At the PBEsol+DMFT at 600 K level, BaMn2N2 (I4/mmm, #139) (double counting: following, kelvin: 600) shows a magnetic-ion character at the poorer band edge in DMFT, set to 0 if gapless or if a wide band determines the gap of 61 %.
At the DFT (LDA) level, an ultrathin sheet of Sn3S2Se4 (Cm, #8) (1L nanosheet) (remark: doubtful) shows a valence band maximum below the vacuum level of 6.1 eV.
At the DFT-r2SCAN level, disodium tellurate (Na2TeO4) (Cmmm, #65) (remark: without LO-TO splitting) shows a highest optical phonon frequency at Γ of 742 cm^-1.
At the r²SCAN+U level, CsVO2 (Pnma, #62) shows a current spin polarization along the optimal direction of 0.0 %, a maximum altermagnetic splitting ΔE_max of 0.00 eV, a mean altermagnetic spin-splitting energy ⟨ΔE⟩ of 0.000 eV and an energy of the lowest non-altermagnetic order relative to the lowest altermagnetic order of -39.8 meV per magnetic atom.
At the DFT-r2SCAN level, Re2RhAl2 (I4/mmm, #139) (spin-restricted) shows a mass density of 12.74 g/cc, a cohesive energy E_c of 6.18 eV atom⁻¹ and a DOS at the Fermi level of 0.34 per eV per atom.
According to DFT (LDA), InBN2 (P-4m2) has a V/N of 10 Å³ per atom.
According to a calculation of effective masses (r²SCAN on HSE06's structure, without spin-orbit coupling), AgGaSeS (I212121) has a lowest hole effective mass in any crystal direction of 0.68 m₀, a maximum eigenvalue of the hole effective-mass tensor of 1.15 m₀, a splitting between the top two valence bands at the VBM of 0.16 eV, a minimum energy separation to the next conduction band for states near the CBM of 1.75 eV, a minimum splitting between the top two valence bands near the VBM of 0.09 eV and a splitting between the spin-up and spin-down conduction band minima of 0.00 eV.
At the DFT-r2SCAN level, AgZnIn4 (I422, #97) shows a calculated bandgap of 0.0 eV.
At the DFT-PBEsol level, B2 NiAl (Pm-3m) (remark: without LO-TO splitting) shows a highest optical phonon frequency at Γ of 303 cm^-1.
At the DFT-PBE level, BaGeTeO6 (P312, #149) shows a magnetic moment per atom of 0.0 μB per atom.
At the DFT-r2SCAN level, Hf3Mn2Si3 (P6_3/mcm, #193) shows a mass density of 9.43 g/cc, a cohesive energy E_c of 5.55 eV atom⁻¹ and a DOS at the Fermi level of 0.416 per eV per atom.
According to DFT (LDA), HfSi2 (Cmcm) (on the lattice of TiSi2) has an electronic density of states near the Fermi level (within about 0.2 eV) of 0.176 states/eV per atom.
At the DFT-HSE06 level, K2RhInH6 (Fm-3m, #225) shows a formation energy of -0.3 eV atom⁻¹.
At the HSEsol level, BaHgOTe (P6_3mc, #186) shows a formation energy of -1.5 eV atom⁻¹.
At the DFT-HSE06 level, Ba3In2S5Cl2 (I4/mmm, #139) shows a calculated bandgap of 0.2 eV.
At the r²SCAN+rVV10 level, Li2IrC (P6/mmm, #191) shows a mass density of 7.41 g/cc, a cohesive energy E_c of 4.47 eV atom⁻¹ and a DOS at the Fermi level of 0.541 per eV per atom.
According to DFT-r2SCAN, AuRhO2 (P6_3/mmc, #194) has a V/N of 13 Å³ per atom.
According to linear response in PBEsol, LiZrOsSn (F-43m, #216) has a dimensionless e-ph coupling constant of 0.69.
At the DFT-PBEsol level, Na2Te (Fm-3m) (-1.6% biaxial strain in the (001) plane) shows a softest optical mode frequency at q = 0 (negative if unstable) of 142.2 cm^-1, a κ_l,avg (300 K) of 4.074 W/m·K, a phonon thermal conductivity perpendicular to the c-axis at 300 K of 4.081 W/m·K, a c-axis κ_lat at 300 K of 4.059 W/m·K and an orientation-averaged phonon thermal conductivity at 300 K for isotopically pure material of 4.121 W/m·K.
According to r²SCAN+rVV10, KNaBe2F6 (Cm, #8) has a mass density of 2.46 g/cc, a decomposition energy ΔE_d (compound minus competing phases) of 40 meV per atom and a cohesive energy E_c of 4.86 eV atom⁻¹.
According to DFT-PBE, gray antimony (Sb) ((10-10) plane strained biaxially by +1%) (remark: doubtful) has an electronic density of states near the Fermi level (within about 0.2 eV) of 0.081 states/eV per atom and a Drude ħω_p (rms average over x, y and z) of 1.994 eV.
According to DFT-PBE, InGaNAs (R3m) (remark: doubtful) has a ⟨v_F⟩ of 3.464 10⁵ m/s.
At the r²SCAN+rVV10 level, NaVF3 (Fddd, #70) shows a mass density of 3.38 g/cc and a cohesive energy E_c of 4.74 eV atom⁻¹.
According to r²SCAN+U, CuNiV2O6 (P1, #1) has a formation energy of -1.9 eV atom⁻¹.
At the PBE+D3(BJ) level, an ultrathin sheet of Sn2S3Se (Cm, #8) (3-layer) shows a cleaving energy of 0.3 J/m^2.
According to DFT-PBE, TiVCl6 (Pnn2, #34) has a maximum local magnetic moment of 2.05 μ_B, a saturation magnetic polarisation J_s of 0.18 T and a magnetic energy difference ΔE = E_other − E_FM (lowest-energy other order) of 18 meV per magnetic atom.
According to DFT-r2SCAN, Na2TiMoO6 (R3) has a mass density of 4.21 g/cc, a decomposition energy ΔE_d (compound minus competing phases) of 53 meV per atom and a cohesive energy E_c of 5.46 eV atom⁻¹.
At the r²SCAN with spin-orbit coupling level, BaGaBi (P-3m1, #164) shows an electronic band gap (r2SCAN meta-GGA, SOC included) of 0.00 eV and a topological bandgap E_g from r2SCAN of 0.00 eV.
According to revTPSS, delta′-NbN (P63/mmc) has an electronic density of states near the Fermi level (within about 0.2 eV) of 0.192 states/eV per atom and a ⟨v_F⟩ of 4.516 10⁵ m/s.
At the DFT-PBE level, AlB2N2P (P3m1) shows a softest optical mode frequency at q = 0 (negative if unstable) of 164.5 cm^-1.
At the DFT-r2SCAN level, W4TcP5 (P-6m2, #187) shows a magnetic moment per atom of 0.0 μB per atom.
According to r²SCAN+U, Lu2Cr3O12 (P1) has a calculated minimum direct energy gap of 2.76 eV.